rev-vdW-DF2 predicts that SrZrF<sub>6</sub> (strontium hexafluorozirconate) (P312) has an E<sub>f</sub> of -3.86 eV per atom.